First-principles data

GGA-PBEsol gives NiAsSe (P213) a lowest optical phonon at the zone centre (negative if imaginary) of 99.55 cm⁻¹, a mean linear thermal expansion coefficient at 300 K of 9.666 10⁻⁶/K, a mean Grüneisen parameter at 300 K of 1.433, a heat capacity at constant pressure at 300 K of 71.85 J/(mol K) and an entropy at 298.15 K of 92.91 J/(mol K).